DFT results

We ran r2SCAN+rVV10 on Ba2MnP2 (Ibam) and found that its abs(CQ) for Mn is 9.29 MHz, its highest nuclear quadrupole resonance frequency of manganese is 2.73 MHz, its electric field gradient (EFG) Vzz at phosphorus nuclei is -0.38 ×10²¹ V/m² and its η of the EFG at P is 0.45.
We ran r2SCAN+U on Mn(AsF6)2 (manganese(II) hexafluoroarsenate) (I-42d) and found that its abs(CQ) for As is 64.6 MHz and its highest nuclear quadrupole resonance frequency of arsenic is 32.3 MHz.
When Nb2NiPd9 (P4/mmm) is calculated with DFT-r2SCAN, the abs(CQ) for Ni is 36.0 MHz and the highest nuclear quadrupole resonance frequency of nickel is 18.0 MHz.
We ran r2SCAN+rVV10 on MoSe4Br (P-1) and found that its abs(CQ) for Br is 214 MHz and its highest nuclear quadrupole resonance frequency of bromine is 109 MHz.
We ran r2SCAN+U on Na3LaMn3O3(AsO4)3 (P63/m) and found that its abs(CQ) for La is 64.5 MHz, its highest nuclear quadrupole resonance frequency of lanthanum is 13.8 MHz, its electric field gradient (EFG) Vzz at manganese nuclei is -1.75 ×10²¹ V/m², its η of the EFG at Mn is 0.46, its abs(CQ) for Mn is 13.9 MHz and its highest nuclear quadrupole resonance frequency of manganese is 4.02 MHz.
When Rb2NaCo(CN)6 (P21/c) is calculated with DFT-r2SCAN, the abs(CQ) for Na is 0.445 MHz, the highest nuclear quadrupole resonance frequency of sodium is 0.246 MHz, the electric field gradient (EFG) Vzz at cobalt nuclei is -0.36 ×10²¹ V/m², the η of the EFG at Co is 0.25, the abs(CQ) for Co is 3.67 MHz and the highest nuclear quadrupole resonance frequency of cobalt is 0.781 MHz.
We ran DFT-r2SCAN on Hf5CrSb2 (I4/mcm) and found that its abs(CQ) for Sb is 188 MHz and its highest nuclear quadrupole resonance frequency of antimony is 51.4 MHz.
When La2In5Ge (Pbam) is calculated with DFT-r2SCAN, the abs(CQ) for Ge is 83.9 MHz and the highest nuclear quadrupole resonance frequency of germanium is 13.9 MHz.
We ran DFT-r2SCAN on Sc2MgHf (R3m) and found that its abs(CQ) for Hf is 1173 MHz and its highest nuclear quadrupole resonance frequency of hafnium is 251 MHz.
We ran r2SCAN+rVV10 on CsHgInI4 (P21/m) and found that its abs(CQ) for In is 68.8 MHz and its highest nuclear quadrupole resonance frequency of indium is 11.0 MHz.
We ran r2SCAN+rVV10 on CsLiTlI3 (Cmcm) and found that its abs(CQ) for Li is 0.060 MHz, its highest nuclear quadrupole resonance frequency of lithium is 0.030 MHz, its electric field gradient (EFG) Vzz at thallium nuclei is -3.61 ×10²¹ V/m² and its η of the EFG at Tl is 0.28.
When Ca2CrAl3 (P63/mmc) is calculated with DFT-r2SCAN, the abs(CQ) for Cr is 3.20 MHz, the highest nuclear quadrupole resonance frequency of chromium is 1.73 MHz, the electric field gradient (EFG) Vzz at aluminum nuclei is -1.86 ×10²¹ V/m², the abs(CQ) for Al is 6.60 MHz and the highest nuclear quadrupole resonance frequency of aluminum is 1.96 MHz.
When Ca2BrCl3 (R-3m) is calculated with r2SCAN+rVV10, the abs(CQ) for Cl is 3.93 MHz and the highest nuclear quadrupole resonance frequency of chlorine is 1.98 MHz.
When Ba2Ag2CuZnF14 (C2/c) is calculated with r2SCAN+U, the abs(CQ) for Zn is 9.01 MHz and the highest nuclear quadrupole resonance frequency of zinc is 2.60 MHz.
When La2Au6Ga3 (R-3c) is calculated with DFT-r2SCAN, the abs(CQ) for Ga is 14.1 MHz and the highest nuclear quadrupole resonance frequency of gallium is 7.17 MHz.
When Pb2BiInS5 (Cmc21) is calculated with r2SCAN+rVV10, the abs(CQ) for In is 162 MHz and the highest nuclear quadrupole resonance frequency of indium is 25.3 MHz.
We ran r2SCAN+rVV10 on KLi2Bi3Se6 (C2/m) and found that its abs(CQ) for Li is 0.053 MHz and its highest nuclear quadrupole resonance frequency of lithium is 0.028 MHz.
We ran r2SCAN+rVV10 on Cs6K3AlBi4 (P63/mmc) and found that its abs(CQ) for K is 2.38 MHz, its highest nuclear quadrupole resonance frequency of potassium is 1.20 MHz, its electric field gradient (EFG) Vzz at aluminum nuclei is 3.90 ×10²¹ V/m², its η of the EFG at Al is 0.00, its abs(CQ) for Al is 13.8 MHz and its highest nuclear quadrupole resonance frequency of aluminum is 4.15 MHz.
We ran DFT-r2SCAN on Ca2PdScO6 (P21/c) and found that its abs(CQ) for Sc is 3.87 MHz and its highest nuclear quadrupole resonance frequency of scandium is 0.788 MHz.
When SrLa2Sn2 (P4/mbm) is calculated with DFT-r2SCAN, the abs(CQ) for La is 65.7 MHz, the highest nuclear quadrupole resonance frequency of lanthanum is 13.6 MHz, the electric field gradient (EFG) Vzz at tin nuclei is 9.48 ×10²¹ V/m² and the η of the EFG at Sn is 0.87.
When C8H7IO2Ru (P-1) is calculated with r2SCAN+rVV10, the abs(CQ) for I is 1125 MHz and the highest nuclear quadrupole resonance frequency of iodine is 337 MHz.
When ZrTa2Nb6 (C2/m) is calculated with DFT-r2SCAN, the abs(CQ) for Ta is 475 MHz and the highest nuclear quadrupole resonance frequency of tantalum is 99.8 MHz.
We ran DFT-r2SCAN on Sr4CaMn2O6S2 (P-4m2) and found that its abs(CQ) for Mn is 26.2 MHz, its highest nuclear quadrupole resonance frequency of manganese is 7.85 MHz, its electric field gradient (EFG) Vzz at sulfur nuclei is 1.92 ×10²¹ V/m², its η of the EFG at S is 0.15, its abs(CQ) for S is 3.22 MHz and its highest nuclear quadrupole resonance frequency of sulfur is 1.62 MHz.
We ran DFT-r2SCAN on Sr2Au3Al4Ge (P-4m2) and found that its abs(CQ) for Ge is 55.4 MHz and its highest nuclear quadrupole resonance frequency of germanium is 9.23 MHz.
When Hf2ZrFeCu2Al3 (Amm2) is calculated with DFT-r2SCAN, the abs(CQ) for Cu is 25.1 MHz and the highest nuclear quadrupole resonance frequency of copper is 12.7 MHz.
When NaIrH2Cl8 (C2/m) is calculated with r2SCAN+rVV10, the abs(CQ) for H is 0.156 MHz and the highest nuclear quadrupole resonance frequency of hydrogen is 0.118 MHz.
We ran r2SCAN+rVV10 on CsCaTmCl6 (P312) and found that its abs(CQ) for Ca is 0.320 MHz, its highest nuclear quadrupole resonance frequency of calcium is 0.069 MHz, its electric field gradient (EFG) Vzz at chlorine nuclei is 2.98 ×10²¹ V/m², its η of the EFG at Cl is 0.93, its abs(CQ) for Cl is 5.88 MHz and its highest nuclear quadrupole resonance frequency of chlorine is 3.34 MHz.
We ran DFT-r2SCAN on CaRu2GeSi (I4mm) and found that its abs(CQ) for Ru is 92.7 MHz, its highest nuclear quadrupole resonance frequency of ruthenium is 27.5 MHz, its electric field gradient (EFG) Vzz at germanium nuclei is 5.29 ×10²¹ V/m², its η of the EFG at Ge is 0.00, its abs(CQ) for Ge is 25.1 MHz and its highest nuclear quadrupole resonance frequency of germanium is 4.18 MHz.
We ran r2SCAN+rVV10 on RbK2BiI6 (R3) and found that its abs(CQ) for Bi is 6.30 MHz and its highest nuclear quadrupole resonance frequency of bismuth is 1.05 MHz.
We ran DFT-r2SCAN on SrInAlF6 (P312) and found that its abs(CQ) for In is 12.5 MHz, its highest nuclear quadrupole resonance frequency of indium is 2.09 MHz, its electric field gradient (EFG) Vzz at aluminum nuclei is 0.165 ×10²¹ V/m², its η of the EFG at Al is 0.00, its abs(CQ) for Al is 0.584 MHz and its highest nuclear quadrupole resonance frequency of aluminum is 0.175 MHz.
We ran DFT-r2SCAN on Sc2MoB6 (P6/mmm) and found that its abs(CQ) for Mo is 4.73 MHz, its highest nuclear quadrupole resonance frequency of molybdenum is 1.42 MHz, its electric field gradient (EFG) Vzz at boron nuclei is -0.55 ×10²¹ V/m², its η of the EFG at B is 0.74, its abs(CQ) for B is 0.536 MHz and its highest nuclear quadrupole resonance frequency of boron is 0.291 MHz.
When ScPd2Ga2Sn (P-3m1) is calculated with DFT-r2SCAN, the abs(CQ) for Pd is 88.1 MHz, the highest nuclear quadrupole resonance frequency of palladium is 26.4 MHz, the electric field gradient (EFG) Vzz at gallium nuclei is 9.63 ×10²¹ V/m², the η of the EFG at Ga is 0.00, the abs(CQ) for Ga is 39.8 MHz and the highest nuclear quadrupole resonance frequency of gallium is 19.9 MHz.